| Formula | Symmetry | Functional | Remark | Lowest optical phonon frequency at Γ (imaginary shown as negative) [cm^-1] |
|---|---|---|---|---|
| tetragonal AlCuAg | #107 | r2SCAN | doubtful: it relaxed to a cell whose proportions differ from the given one's by over 8% | 138.6 |